Computed values

Hf-Zr compound HfZr3 (Pmm2) by r²SCAN → colour CIELAB (L*) 83, colour CIELAB (a*) -2, colour CIELAB (b*) 2, colour CIELAB (C*) 3
Y-Ir-Al compound YIr2Al9 (I41/amd) by r²SCAN → colour CIELAB (L*) 81, colour CIELAB (a*) -1, colour CIELAB (b*) 2, colour CIELAB (C*) 3
chromium nickel silicide CrNi2Si3 (Pmc21) by r²SCAN → colour CIELAB (L*) 73, colour CIELAB (a*) 0.00, colour CIELAB (b*) 2, colour CIELAB (C*) 2
Y4GeSe2S (P2/m) by r²SCAN → colour CIELAB (L*) 59, colour CIELAB (a*) -3, colour CIELAB (b*) 2, colour CIELAB (C*) 3
V-Ni-Rh compound V2Ni3Rh3 (Pmmm) by r²SCAN → colour CIELAB (L*) 87, colour CIELAB (a*) 0.00, colour CIELAB (b*) 0.00, colour CIELAB (C*) 0.00
scandium zirconium phosphide Sc3ZrP3 (P213) by r²SCAN → colour CIELAB (L*) 70, colour CIELAB (a*) 6, colour CIELAB (b*) 7, colour CIELAB (C*) 10
Ag-In-Ga-Sn compound AgInGaSn (Pmm2) by r²SCAN → colour CIELAB (L*) 93, colour CIELAB (a*) 1, colour CIELAB (b*) -1, colour CIELAB (C*) 2
barium iridium boride BaIr12B6 (R-3m) by r²SCAN → colour CIELAB (L*) 79, colour CIELAB (a*) 1, colour CIELAB (b*) 0.00, colour CIELAB (C*) 1
MgZnBi (C2/m) by r2SCAN+rVV10 → colour CIELAB (L*) 80, colour CIELAB (a*) 1, colour CIELAB (b*) -4, colour CIELAB (C*) 4
Ba2Pd4Zn3In (P-4m2) by r²SCAN → colour CIELAB (L*) 82, colour CIELAB (a*) -2, colour CIELAB (b*) 11, colour CIELAB (C*) 11
Ca-Mg-Pd-Ag compound CaMgPdAg (F-43m) by r²SCAN → colour CIELAB (L*) 93, colour CIELAB (a*) -1, colour CIELAB (b*) 26, colour CIELAB (C*) 26
copper gold indium selenide CuAuIn2Se4 (I-42m) by r2SCAN+rVV10 → colour CIELAB (L*) 58, colour CIELAB (a*) 2, colour CIELAB (b*) -3, colour CIELAB (C*) 4
platinum indium germanide PtInGe (C2/m) by r²SCAN → colour CIELAB (L*) 79, colour CIELAB (a*) 2, colour CIELAB (b*) 3, colour CIELAB (C*) 4
Mg-Ag compound Mg5Ag2 (C2/c) by r²SCAN → colour CIELAB (L*) 93, colour CIELAB (a*) 0.00, colour CIELAB (b*) 0.00, colour CIELAB (C*) 1
bismuth titanium sulfide BiTiS2 (P2/c) by r²SCAN → colour CIELAB (L*) 72, colour CIELAB (a*) -3, colour CIELAB (b*) 2, colour CIELAB (C*) 4
iridium hafnium silicide Ir2HfSi (Cmcm) by r²SCAN → colour CIELAB (L*) 75, colour CIELAB (a*) -5, colour CIELAB (b*) 1, colour CIELAB (C*) 5
Ac-Ni-Zn compound AcNiZn2 (Cmcm) by r²SCAN → colour CIELAB (L*) 80, colour CIELAB (a*) 2, colour CIELAB (b*) -2, colour CIELAB (C*) 3
MAX-phase Mn2GaC by r²SCAN → colour CIELAB (L*) 79, colour CIELAB (a*) -3, colour CIELAB (b*) 8, colour CIELAB (C*) 9
magnesium nickel antimonide MgNiSb (Pnma) by r²SCAN → colour CIELAB (L*) 72, colour CIELAB (a*) -8, colour CIELAB (b*) -1, colour CIELAB (C*) 8
Y6Sn2BiTe3 (C2/m) by r2SCAN+rVV10 → colour CIELAB (L*) 67, colour CIELAB (a*) 0.00, colour CIELAB (b*) 2, colour CIELAB (C*) 2
barium palladium sulfide BaPd3S4 (Pm-3n) by r²SCAN → colour CIELAB (L*) 70, colour CIELAB (a*) -3, colour CIELAB (b*) 1, colour CIELAB (C*) 3
U2N2Se (P-3m1) by r²SCAN → colour CIELAB (L*) 57
magnesium gallium tin sulfide MgGaSnS4 (Imma) by r²SCAN → colour CIELAB (L*) 53, colour CIELAB (a*) -1, colour CIELAB (b*) -6, colour CIELAB (C*) 6
lanthanum iridium copper silicide La3Ir2Cu2Si4 (Immm) by r²SCAN → colour CIELAB (L*) 73, colour CIELAB (a*) -1, colour CIELAB (b*) 4, colour CIELAB (C*) 4